Within DFT-r2SCAN, CrIrP (Pnma) is found to have a formation energy of -0.6 eV per atom.
Within DFT-r2SCAN, Cu2Mg(PO4)2 (P1) (at 300 K) is found to have a median free path (heat carriers) of 47 nm, a median speed (heat carriers) of 3.1 km/s and a median lifetime (heat carriers) of 12 ps.
SiAsS (P-1) was studied in DFT-HSE06, where its theoretical least direct gap equals 2.46 eV.
YMn4Al8 (I4/mmm) was studied in DFT-r2SCAN (remark: With all its spins parallel, the crystal lies 20 meV per spin above this order in r2SCAN, which is far less than in the model. So its spins don't follow the model, and none of these values can be relied on), where its mean field temperature equals 1030 K, its Curie Weiss temperature equals -838 K, its magnon bandwidth equals 325 meV and its fastest magnon speed equals 110 km/s. In the lab, YMn4Al8 (I4/mmm) shows a Curie-Weiss temperature of 5 K (ThMn12 type).
Within DFT-r2SCAN, AlB2 (P6/mmm) is found to have a quadrupole coupling size (B) of 0.956 MHz and a highest NQR line (B) of 0.478 MHz.
Rb2ZnBr4 (P21/m) was studied in r²SCAN+rVV10, where its density equals 3.87 g/cm³, its energy above competing phases equals -14 meV/atom and its cohesive energy equals 2.94 eV/atom.
Within r²SCAN+rVV10, P-3m1 PtSe2(0001) on R-3m Y2C(0001) is found to have a work of separation of 2.89 J/m², a shortest distance across of 2.92 Å and a contact potential of 0.99 eV.
Ti10AuSn6 (P-31m) was studied in DFT-r2SCAN, where its volume equals 19 Å³ per atom.